Computed values

Q: What does HSE give for Sr2CoCu in #160 (remark: doubtful)?
A: The cell volume V (hexagonal axes) is 391.9 Å³ and the number of formula units Z is 3.

Task: estimate the PET-MAD-S 1.6 (machine-learned potential) result for TiMo2 in I4/mmm.
Answer: cell volume V 95.85 Å³ and number of atoms in the cell 6

Q: What does Stillinger-Weber (force field) give for Zn3HgTe4 in #160?
A: The cell volume V (hexagonal axes) is 710.9 Å³, the number of formula units Z is 3 and the volume per atom is 29.62 Å³.

Q: What does GFN1-xTB (tight binding) give for Si6GeSn5 in P3m1?
A: The cell volume V is 317.9 Å³, the number of atoms in the cell is 12 and the volume per atom is 26.49 Å³.

Q: What does PET-MAD-S 1.6+D3(BJ) (machine-learned potential) give for Ga2Al2Te5Se in P1?
A: The cell volume V (10 atoms) is 304.7 Å³.

Task: estimate the rev-vdW-DF2 result for Re2Se3Te in #156.
Answer: cell volume V 128.3 Å³, number of formula units Z 1 and volume per atom 21.39 Å³

Task: estimate the r²SCAN result for Na5Al2OsO8 in #12.
Answer: cell volume V 329.9 Å³ and number of atoms in the cell 32

Q: What does HSE give for Sc6PtS2 in #189?
A: The cell volume V is 172.0 Å³ and the number of formula units Z is 1.

Q: What does r²SCAN give for Ti4VGa3 in I4/mmm?
A: The cell volume V is 245.3 Å³ and the number of atoms in the cell is 16.

Q: What does r²SCAN+U give for La2CoRuO6 in #148?
A: The cell volume V (hexagonal axes, 30 atoms) is 371.4 Å³.

Task: estimate the r²SCAN result for TlLiZn3O4 in #8.
Answer: cell volume V (18 atoms) 223.1 Å³

Task: estimate the HISS result for LaCuAl2Ga in #42.
Answer: cell volume V (20 atoms) 386.6 Å³ and volume per atom 19.33 Å³

Q: What does PET-OMat-S (machine-learned potential) give for NiSbTe in #31?
A: The cell volume V is 133.6 Å³ and the number of atoms in the cell is 6.

Q: What does r²SCAN give for KBO2 in #62?
A: The cell volume V (Z = 4) is 229.4 Å³.

Task: estimate the r²SCAN result for barite-type PbSO4.
Answer: cell volume V (Z = 4) 319.9 Å³

Task: estimate the r²SCAN result for Zn2AuInO4 in #166.
Answer: cell volume V (hexagonal axes, Z = 3) 316.8 Å³

Q: What does PET-OMat-S (machine-learned potential) give for IrCo2Cu2Al in #44?
A: The cell volume V (Z = 2) is 151.3 Å³.

Task: estimate the PBE+D3(BJ) result for MgCd2Zn3O6 in #5.
Answer: cell volume V 323.2 Å³ and number of atoms in the cell 24

Q: What does GGA-PBEsol give for YInAlN3 in I4mm?
A: The cell volume V (Z = 2) is 144.4 Å³ and the volume per atom is 12.03 Å³.

Task: estimate the GGA-PBEsol result for cherepanovite (RhAs).
Answer: cell volume V (Z = 4) 122.4 Å³ and volume per atom 15.30 Å³

Task: estimate the GGA-PBEsol result for Pb5SnS6 in #10.
Answer: cell volume V (Z = 1) 304.2 Å³

Task: estimate the SevenNet-0 (machine-learned potential) result for Nb3Hg in #223.
Answer: cell volume V 149.8 Å³ and number of formula units Z 2

Q: What does PET-MAD-S 1.6 (machine-learned potential) give for LuSF in #63?
A: The cell volume V is 192.1 Å³ and the number of atoms in the cell is 12.

Task: estimate the r²SCAN result for CoTiO3 in #148.
Answer: cell volume V (hexagonal axes, Z = 6) 305.7 Å³ and volume per atom 10.19 Å³